Task: estimate the GGA-PBEsol result for Co5NiSi3 (No. 38).
Answer: volume of the conventional unit cell 196.0 Å³ and number of formula units Z 2

Task: estimate the r²SCAN result for RbKGa2H8 (No. 148).
Answer: volume of the conventional unit cell (hexagonal axes) 599.4 Å³ and number of atoms in the cell 36

Q: What does HSE give for Cs3AgAuI (No. 15)?
A: The volume of the conventional unit cell is 1377 Å³ and the number of formula units Z is 4.

Q: What does PET-OMat-S (machine-learned potential) give for D019 WIr3 (No. 194)?
A: The volume of the conventional unit cell is 117.6 Å³ and the number of formula units Z is 2.

Q: What does r²SCAN+rVV10 give for sulvanite-type Cu3TaSe4?
A: The volume of the conventional unit cell is 176.8 Å³ and the number of atoms in the cell is 8.

Q: What does GGA-PBEsol give for PbAs2O6 (No. 162)?
A: The volume of the conventional unit cell is 115.1 Å³, the number of atoms in the cell is 9 and the volume per atom is 12.78 Å³.

Q: What does optB88-vdW give for TiMo2 (No. 227)?
A: The volume of the conventional unit cell is 406.5 Å³ and the number of atoms in the cell is 24.

Q: What does HSE give for ZnSiAs2 (No. 115)?
A: The volume of the conventional unit cell (4 atoms) is 86.48 Å³.

Task: estimate the HSE result for WO3 (Pm-3m).
Answer: volume of the conventional unit cell 54.12 Å³ and number of formula units Z 1

Q: What does r²SCAN give for SrMgSi2O6 (No. 15)?
A: The volume of the conventional unit cell is 460.4 Å³ and the number of atoms in the cell is 40.

Q: What does r²SCAN give for Ta3VS10 (No. 38)?
A: The volume of the conventional unit cell is 777.1 Å³ and the number of formula units Z is 2.

Task: estimate the r²SCAN+rVV10 result for CaAgVO4 (No. 63).
Answer: volume of the conventional unit cell (28 atoms) 384.7 Å³ and volume per atom 13.74 Å³

Task: estimate the r²SCAN result for Zr2CoNiGe2 (Pmc21).
Answer: volume of the conventional unit cell (12 atoms) 185.3 Å³

Q: What does r²SCAN give for V3W3Al2 (R32)?
A: The volume of the conventional unit cell (hexagonal axes, 24 atoms) is 347.3 Å³.

Q: What does r²SCAN give for Ca3SnF2 (No. 63)?
A: The volume of the conventional unit cell (24 atoms) is 551.2 Å³ and the volume per atom is 22.97 Å³.

Task: estimate the vdW-DF result for CaMo2As2 (No. 139).
Answer: volume of the conventional unit cell (Z = 2) 212.4 Å³ and volume per atom 21.24 Å³

Task: estimate the HSE result for Ba2CrTaO6 (No. 225) (remark: not the ground state).
Answer: volume of the conventional unit cell (40 atoms) 519.5 Å³

Q: What does HISS give for Ti2In3 (P4/m)?
A: The volume of the conventional unit cell (Z = 2) is 194.6 Å³.

Task: estimate the GAM result for Ca6Sc2N2BiSb3 (C2).
Answer: volume of the conventional unit cell (Z = 2) 719.3 Å³ and volume per atom 25.69 Å³

Task: estimate the MACE-MPA-0 (machine-learned potential) result for GeSc2Se2Te2 (No. 119).
Answer: volume of the conventional unit cell (Z = 2) 373.8 Å³ and volume per atom 26.70 Å³

Task: estimate the MACE-MPA-0 (machine-learned potential) result for Ga2AsSb (No. 156).
Answer: volume of the conventional unit cell (8 atoms) 214.4 Å³

Task: estimate the r²SCAN result for LaRh2Al2 (No. 139).
Answer: volume of the conventional unit cell (Z = 2) 188.0 Å³

Q: What does r²SCAN give for PtNi3Al4 (No. 229)?
A: The volume of the conventional unit cell (Z = 2) is 200.3 Å³.

Q: What does GGA-PBEsol give for AlCu (No. 166)?
A: The volume of the conventional unit cell (hexagonal axes, Z = 3) is 80.43 Å³ and the volume per atom is 13.40 Å³.